Calculated properties

N substituting for O in monoclinic Ca2Zr3O8 (C2/m) (Wyckoff position 4i (0.1, 0, 0.41)) was studied in HSE06, where its charge-state transition level (0/-) referenced to the VBM equals 2.07 eV and its charge-state transition level (0/-) under the CBM equals 3.32 eV.
Within DD-RSH-CAM, Mg substituting for Al in orthorhombic Al4CO4 (Cmc21) (crystallographic site 4a located at 0, 0.06, 0) (remark: further charges may be stable) is found to have a charge-state transition level (+/0) referenced to the VBM of 0.93 eV, a charge-state transition level (+/0) under the CBM of 5.79 eV, a charge-state transition level (0/-) referenced to the VBM of 3.21 eV and a charge-state transition level (0/-) under the CBM of 3.51 eV.
Within HSE06, Cl substituting for O in tetragonal Ba4SrO5 (I4/m) (Wyckoff site 2b, x = 0, y = 0, z = 0.5) is found to have a charge-state transition level (+/0) referenced to the VBM of 3.49 eV and a charge-state transition level (+/0) under the CBM of 0.00 eV.
Within HSE06, Li on Hg's site in Ag2HgSnTe2S2 (C2) is found to have a charge-state transition level (0/-) referenced to the VBM of 0.12 eV and a charge-state transition level (0/-) under the CBM of 0.53 eV.